{"compound": "AgZn2AlTe4", "space_group": "I-42m, #121", "system": "Te-site vacancy (V_Te)", "method": "r²SCAN+rVV10 with HSE06 band edges", "zero phonon line (hole capture at charge -1) [eV]": 1.46, "relaxation energy (hole capture at charge -1) [eV]": 0.30, "mean phonon energy (hole capture at charge -1) [meV]": 16, "classical barrier to nonradiative capture (hole capture at charge -1) [eV]": 1.14, "emission peak if radiative (hole capture at charge -1) [eV]": 1.16, "emission width at 300 K (hole capture at charge -1) [eV]": 0.30}
{"compound": "scheelite-type KTcO4", "space_group": "I41/a", "system": "F on O's site", "method": "r²SCAN with HSE06 band edges", "zero phonon line (hole capture at charge 0) [eV]": 3.01, "relaxation energy (hole capture at charge 0) [eV]": 0.85, "mean phonon energy (hole capture at charge 0) [meV]": 68, "lower bound on the Huang Rhys factor (hole capture at charge 0)": 12.5, "classical barrier to nonradiative capture (hole capture at charge 0) [eV]": 1.37, "emission peak if radiative (hole capture at charge 0) [eV]": 2.16}
{"compound": "zinc-blende ZnSe", "space_group": "F-43m, #216", "system": "Ti-on-Zn substitution (Ti_Zn)", "method": "r²SCAN with HSE06 band edges", "zero phonon line (hole capture at charge 0) [eV]": 1.47, "relaxation energy (hole capture at charge 0) [eV]": 0.31, "mean phonon energy (hole capture at charge 0) [meV]": 24, "lower bound on the Huang Rhys factor (hole capture at charge 0)": 12.6, "classical barrier to nonradiative capture (hole capture at charge 0) [eV]": 1.09, "emission peak if radiative (hole capture at charge 0) [eV]": 1.16}
{"compound": "InSe3", "space_group": "P1, #1", "system": "I-on-Se substitution (I_Se), position 1a, x/a = 0.56, y/b = 0.9, z/c = 0.86", "method": "r²SCAN+rVV10 with HSE06 band edges", "zero phonon line (hole capture at charge -1) [eV]": 0.72, "relaxation energy (hole capture at charge -1) [eV]": 0.40, "mean phonon energy (hole capture at charge -1) [meV]": 9, "lower bound on the Huang Rhys factor (hole capture at charge -1)": 44.8, "classical barrier to nonradiative capture (hole capture at charge -1) [eV]": 0.07}
{"compound": "Y2MoO3(SeO3)3", "space_group": "P-1, #2", "system": "Mo-on-Y antisite defect (Mo_Y), 2i position, fractional coordinates 0.2, 0.18, 0.17", "method": "r²SCAN with HSE06 band edges", "zero phonon line (electron capture at charge +2) [eV]": 2.74, "relaxation energy (electron capture at charge +2) [eV]": 0.70, "mean phonon energy (electron capture at charge +2) [meV]": 77, "lower bound on the Huang Rhys factor (electron capture at charge +2)": 9.2, "classical barrier to nonradiative capture (electron capture at charge +2) [eV]": 1.48, "emission peak if radiative (electron capture at charge +2) [eV]": 2.04}
{"compound": "Ge(SeO3)2", "space_group": "P21/c, #14", "system": "Al-on-Ge substitution (Al_Ge)", "method": "r²SCAN with HSE06 band edges", "zero phonon line (electron capture at charge 0) [eV]": 4.37, "relaxation energy (electron capture at charge 0) [eV]": 1.00, "mean phonon energy (electron capture at charge 0) [meV]": 72, "lower bound on the Huang Rhys factor (electron capture at charge 0)": 13.9, "classical barrier to nonradiative capture (electron capture at charge 0) [eV]": 2.85, "emission peak if radiative (electron capture at charge 0) [eV]": 3.37}
{"compound": "Ba2GeP2", "space_group": "P21/c, #14", "system": "Ge-site vacancy (V_Ge)", "method": "r²SCAN+rVV10 with HSE06 band edges", "zero phonon line (electron capture at charge +2) [eV]": 0.47, "relaxation energy (electron capture at charge +2) [eV]": 0.32}
{"compound": "Sr4SbAsO", "space_group": "I4mm, #107", "system": "O-site vacancy (V_O)", "method": "r²SCAN+rVV10 with HSE06 band edges", "remark": "further charges may be stable", "zero phonon line (hole capture at charge 0) [eV]": 1.48, "relaxation energy (hole capture at charge 0) [eV]": 0.31, "mean phonon energy (hole capture at charge 0) [meV]": 21, "lower bound on the Huang Rhys factor (hole capture at charge 0)": 14.6, "classical barrier to nonradiative capture (hole capture at charge 0) [eV]": 1.11, "emission peak if radiative (hole capture at charge 0) [eV]": 1.17}
{"compound": "HgZn2S3", "space_group": "Fdd2, #43", "system": "S-on-Zn antisite defect (S_Zn), position 8a, x/a = 0, y/b = 0, z/c = 1.0", "method": "r²SCAN with HSE06 band edges", "zero phonon line (electron capture at charge +1) [eV]": 1.18, "relaxation energy (electron capture at charge +1) [eV]": 0.49, "mean phonon energy (electron capture at charge +1) [meV]": 20, "lower bound on the Huang Rhys factor (electron capture at charge +1)": 24.2, "classical barrier to nonradiative capture (electron capture at charge +1) [eV]": 0.25, "emission peak if radiative (electron capture at charge +1) [eV]": 0.69}
{"compound": "SrZr(PO4)2", "space_group": "P-1, #2", "system": "O-site vacancy (V_O), 2i position, fractional coordinates 0.31, 0.9, 0.58", "method": "r²SCAN with HSE06 band edges", "remark": "further charges may be stable", "zero phonon line (electron capture at charge +1) [eV]": 3.44, "relaxation energy (electron capture at charge +1) [eV]": 1.67, "mean phonon energy (electron capture at charge +1) [meV]": 79, "lower bound on the Huang Rhys factor (electron capture at charge +1)": 21.1, "classical barrier to nonradiative capture (electron capture at charge +1) [eV]": 0.47, "emission peak if radiative (electron capture at charge +1) [eV]": 1.77}
{"compound": "chalcopyrite silver aluminum sulfide", "space_group": "I-42d, #122", "system": "F-on-S substitution (F_S)", "method": "r²SCAN with HSE06 band edges", "zero phonon line (hole capture at charge -1) [eV]": 1.83, "relaxation energy (hole capture at charge -1) [eV]": 0.64, "mean phonon energy (hole capture at charge -1) [meV]": 27, "lower bound on the Huang Rhys factor (hole capture at charge -1)": 23.7, "classical barrier to nonradiative capture (hole capture at charge -1) [eV]": 0.55, "emission peak if radiative (hole capture at charge -1) [eV]": 1.19}
{"compound": "BeGeN2", "space_group": "Pna21, #33", "system": "N-on-Ge antisite defect (N_Ge)", "method": "r²SCAN with HSE06 band edges", "zero phonon line (hole capture at charge -1) [eV]": 2.95, "relaxation energy (hole capture at charge -1) [eV]": 0.57, "mean phonon energy (hole capture at charge -1) [meV]": 72, "lower bound on the Huang Rhys factor (hole capture at charge -1)": 7.9, "classical barrier to nonradiative capture (hole capture at charge -1) [eV]": 2.51, "emission peak if radiative (hole capture at charge -1) [eV]": 2.39}
{"compound": "beta-silicon nitride", "system": "Y-on-Si substitution (Y_Si)", "method": "DD-RSH-CAM", "zero phonon line (electron capture at charge 0) [eV]": 5.53, "relaxation energy (electron capture at charge 0) [eV]": 2.38, "emission peak if radiative (electron capture at charge 0) [eV]": 3.15, "emission width at 300 K (electron capture at charge 0) [eV]": 0.98}
{"compound": "Bi2WO6", "space_group": "Pca21", "system": "C on O's site, site 4a at 0.23 0.27 0.85", "method": "r²SCAN with HSE06 band edges", "zero phonon line (hole capture at charge +3) [eV]": 2.04, "relaxation energy (hole capture at charge +3) [eV]": 0.47, "mean phonon energy (hole capture at charge +3) [meV]": 66, "classical barrier to nonradiative capture (hole capture at charge +3) [eV]": 1.30, "emission peak if radiative (hole capture at charge +3) [eV]": 1.57, "emission width at 300 K (hole capture at charge +3) [eV]": 0.45}
{"compound": "α-quartz germanium dioxide", "system": "As-on-Ge substitution (As_Ge)", "method": "r²SCAN with HSE06 band edges", "zero phonon line (hole capture at charge -1) [eV]": 3.84, "relaxation energy (hole capture at charge -1) [eV]": 2.20, "emission peak if radiative (hole capture at charge -1) [eV]": 1.64, "emission width at 300 K (hole capture at charge -1) [eV]": 0.84}
{"compound": "sodium metaphosphate (NaPO3)", "space_group": "P-1, #2", "system": "C-on-O substitution (C_O), 2i position, fractional coordinates 0.13, 0.91, 0.24", "method": "r²SCAN with HSE06 band edges", "zero phonon line (hole capture at charge -1) [eV]": 3.77, "relaxation energy (hole capture at charge -1) [eV]": 1.30, "mean phonon energy (hole capture at charge -1) [meV]": 84, "lower bound on the Huang Rhys factor (hole capture at charge -1)": 15.4, "emission peak if radiative (hole capture at charge -1) [eV]": 2.47}
{"compound": "BaLa2ZnS5", "space_group": "I4/mcm, #140", "system": "vanadium-on-Zn substitution", "method": "r²SCAN with HSE06 band edges", "remark": "further charges may be stable", "zero phonon line (hole capture at charge 0) [eV]": 1.47, "relaxation energy (hole capture at charge 0) [eV]": 0.22, "emission peak if radiative (hole capture at charge 0) [eV]": 1.25, "emission width at 300 K (hole capture at charge 0) [eV]": 0.25}
{"compound": "barium tetragermanate-type BaSi4O9", "space_group": "P321, #150", "system": "As-on-Si substitution (As_Si), position 1a, x/a = 0, y/b = 0, z/c = 0", "method": "r²SCAN with HSE06 band edges", "zero phonon line (hole capture at charge -1) [eV]": 3.55, "relaxation energy (hole capture at charge -1) [eV]": 1.51, "mean phonon energy (hole capture at charge -1) [meV]": 70, "lower bound on the Huang Rhys factor (hole capture at charge -1)": 21.6, "classical barrier to nonradiative capture (hole capture at charge -1) [eV]": 0.68, "emission peak if radiative (hole capture at charge -1) [eV]": 2.03}
{"compound": "velikite (Cu2HgSnS4)", "system": "Sn-on-Cu antisite defect (Sn_Cu)", "method": "r²SCAN with HSE06 band edges", "remark": "further charges may be stable", "zero phonon line (hole capture at charge +1) [eV]": 0.35, "relaxation energy (hole capture at charge +1) [eV]": 0.15, "mean phonon energy (hole capture at charge +1) [meV]": 14, "lower bound on the Huang Rhys factor (hole capture at charge +1)": 10.8, "classical barrier to nonradiative capture (hole capture at charge +1) [eV]": 0.07}
{"compound": "CsGaSe3", "space_group": "P21/c", "system": "Br on Se's site, site 4e at 0.5 0.67 0.69", "method": "r²SCAN+rVV10 with HSE06 band edges", "remark": "further charges may be stable", "zero phonon line (electron capture at charge +1) [eV]": 1.49, "classical barrier to nonradiative capture (electron capture at charge +1) [eV]": 0.03}
{"compound": "RbSn2Br5", "space_group": "I4/mcm", "system": "Br vacancy, site 16l at 0.16 0.66 0.36", "method": "r²SCAN+rVV10 with HSE06 band edges", "zero phonon line (hole capture at charge 0) [eV]": 2.40, "relaxation energy (hole capture at charge 0) [eV]": 2.08, "mean phonon energy (hole capture at charge 0) [meV]": 7, "lower bound on the Huang Rhys factor (hole capture at charge 0)": 308.3, "classical barrier to nonradiative capture (hole capture at charge 0) [eV]": 0.01}
{"compound": "MgF2", "space_group": "Pbcn", "system": "Zn on Mg's site", "method": "r²SCAN with HSE06 band edges", "remark": "further charges may be stable", "zero phonon line (electron capture at charge +1) [eV]": 7.35, "relaxation energy (electron capture at charge +1) [eV]": 1.88, "mean phonon energy (electron capture at charge +1) [meV]": 66, "lower bound on the Huang Rhys factor (electron capture at charge +1)": 28.3, "classical barrier to nonradiative capture (electron capture at charge +1) [eV]": 3.98, "emission peak if radiative (electron capture at charge +1) [eV]": 5.47}
{"compound": "olivine-type Mg2SiS4", "system": "S self-interstitial (S_i)", "method": "r²SCAN with HSE06 band edges", "zero phonon line (hole capture at charge -2) [eV]": 2.76, "relaxation energy (hole capture at charge -2) [eV]": 0.88, "emission peak if radiative (hole capture at charge -2) [eV]": 1.88, "emission width at 300 K (hole capture at charge -2) [eV]": 0.53}
{"compound": "CaCuSF", "space_group": "P4/nmm, #129", "system": "F-on-S antisite defect (F_S)", "method": "r²SCAN with HSE06 band edges", "remark": "further charges may be stable", "zero phonon line (electron capture at charge +1) [eV]": 1.47, "relaxation energy (electron capture at charge +1) [eV]": 1.02, "mean phonon energy (electron capture at charge +1) [meV]": 17, "lower bound on the Huang Rhys factor (electron capture at charge +1)": 58.1, "classical barrier to nonradiative capture (electron capture at charge +1) [eV]": 0.05}
{"compound": "tetragonal zinc orthotitanate", "system": "Al-on-Zn substitution (Al_Zn), position 4a, x/a = 0, y/b = 0.24, z/c = 0", "method": "r²SCAN with HSE06 band edges", "remark": "further charges may be stable", "zero phonon line (hole capture at charge 0) [eV]": 3.54, "relaxation energy (hole capture at charge 0) [eV]": 0.76, "mean phonon energy (hole capture at charge 0) [meV]": 69, "lower bound on the Huang Rhys factor (hole capture at charge 0)": 11.1, "classical barrier to nonradiative capture (hole capture at charge 0) [eV]": 2.54, "emission peak if radiative (hole capture at charge 0) [eV]": 2.78}
{"compound": "potassium germyl (KGeH3)", "space_group": "P21/m, #11", "system": "Ga-on-Ge substitution (Ga_Ge)", "method": "r²SCAN with HSE06 band edges", "remark": "further charges may be stable", "zero phonon line (hole capture at charge -1) [eV]": 1.85, "relaxation energy (hole capture at charge -1) [eV]": 0.88, "mean phonon energy (hole capture at charge -1) [meV]": 97, "classical barrier to nonradiative capture (hole capture at charge -1) [eV]": 0.27, "emission peak if radiative (hole capture at charge -1) [eV]": 0.97, "emission width at 300 K (hole capture at charge -1) [eV]": 0.71}
{"compound": "ferroelectric orthorhombic hafnium oxide", "system": "Hf self-interstitial (Hf_i)", "method": "r²SCAN with HSE06 band edges", "remark": "further charges may be stable", "zero phonon line (hole capture at charge +3) [eV]": 3.58, "mean phonon energy (hole capture at charge +3) [meV]": 65}
{"compound": "Si2(CN2)N2", "space_group": "Aea2, #41", "system": "N-site vacancy (V_N), Wyck. 8b, frac. coords. 0.03 0.09 0.06", "method": "r²SCAN with HSE06 band edges", "remark": "further charges may be stable", "zero phonon line (hole capture at charge 0) [eV]": 2.94, "relaxation energy (hole capture at charge 0) [eV]": 1.47, "mean phonon energy (hole capture at charge 0) [meV]": 69, "lower bound on the Huang Rhys factor (hole capture at charge 0)": 21.4, "classical barrier to nonradiative capture (hole capture at charge 0) [eV]": 0.37, "emission peak if radiative (hole capture at charge 0) [eV]": 1.47}
{"compound": "Lu2Ti4O11", "space_group": "C2/c, #15", "system": "O self-interstitial (O_i)", "method": "r²SCAN with HSE06 band edges", "remark": "further charges may be stable", "zero phonon line (electron capture at charge +1) [eV]": 3.67, "relaxation energy (electron capture at charge +1) [eV]": 1.18, "mean phonon energy (electron capture at charge +1) [meV]": 62, "lower bound on the Huang Rhys factor (electron capture at charge +1)": 19.2, "classical barrier to nonradiative capture (electron capture at charge +1) [eV]": 1.31, "emission peak if radiative (electron capture at charge +1) [eV]": 2.49}
{"compound": "Lu4Hf3O12", "space_group": "P-1, #2", "system": "Lu self-interstitial (Lu_i)", "method": "r²SCAN with HSE06 band edges", "remark": "further charges may be stable", "zero phonon line (hole capture at charge +2) [eV]": 4.52, "relaxation energy (hole capture at charge +2) [eV]": 0.81, "mean phonon energy (hole capture at charge +2) [meV]": 59, "lower bound on the Huang Rhys factor (hole capture at charge +2)": 13.7, "classical barrier to nonradiative capture (hole capture at charge +2) [eV]": 4.22, "emission peak if radiative (hole capture at charge +2) [eV]": 3.71}
{"compound": "olivine-type Mg2GeSe4", "system": "Li-on-Mg substitution (Li_Mg), on the 4c site with fractional coordinates (0.23, 0.25, 0.5)", "method": "r²SCAN with HSE06 band edges", "zero phonon line (electron capture at charge 0) [eV]": 2.03, "relaxation energy (electron capture at charge 0) [eV]": 0.43, "mean phonon energy (electron capture at charge 0) [meV]": 27, "lower bound on the Huang Rhys factor (electron capture at charge 0)": 15.9, "classical barrier to nonradiative capture (electron capture at charge 0) [eV]": 1.51, "emission peak if radiative (electron capture at charge 0) [eV]": 1.60}
{"compound": "CsNa8B21O36", "space_group": "I-4, #82", "system": "Cs-site vacancy (V_Cs)", "method": "r²SCAN with HSE06 band edges", "remark": "further charges may be stable", "zero phonon line (electron capture at charge 0) [eV]": 4.43, "relaxation energy (electron capture at charge 0) [eV]": 1.67, "mean phonon energy (electron capture at charge 0) [meV]": 115, "classical barrier to nonradiative capture (electron capture at charge 0) [eV]": 1.14, "emission peak if radiative (electron capture at charge 0) [eV]": 2.76, "emission width at 300 K (electron capture at charge 0) [eV]": 1.04}